Cs₃Ca₂PuO₆ in C2/m by r²SCAN shifted to the HSE06 gap → refractive index along c* at a wavelength of 589 nm 1.91, n_a(589 nm) 1.94, refractive index n_b at 589 nm 1.95
Cs2SrP4O12 in I-4 by r²SCAN shifted to the HSE06 gap → ordinary refractive index at 589 nm 1.56, refractive index n_c at 589 nm 1.58